Compound	Symmetry	Case	Functional	Remark	Result
Hf2Ta2C3N	Pmmm, no. 47	neutral carbon-site vacancy (V_C) (next to 4 Hf and 2 Ta), 32-atom cell	DFT-PBEsol	-	density of states within about 0.4 eV of the Fermi energy 0.279 states/eV per atom
Hf2MnAu intermetallic	P4/mmm, no. 123	on the lattice of Hf2MoAu	PET-OMat-S (machine-learned potential)	-	frequency of the lowest Γ-point optical mode (negative values denote imaginary frequencies) 70.91 cm^-1
Cr(SO4)2Cl	C2/m, no. 12	-	r²SCAN+U+rVV10	-	V_zz at the Cr nucleus -2.57 ×10²¹ V/m²; η of the EFG at Cr 0.44; abs(C_Q) for Cr 9.31 MHz; highest zero-field quadrupole resonance frequency of the Cr nuclei 4.80 MHz; V_zz at the S nucleus -4.18 ×10²¹ V/m²; η of the EFG at S 0.15
Mg3Mn3Se4Te2	P3m1, no. 156	+2% biaxial strain in the (0001) plane	DFT-PBEsol	not the ground state	frequency of the lowest Γ-point optical mode (negative values denote imaginary frequencies) 22.31 cm^-1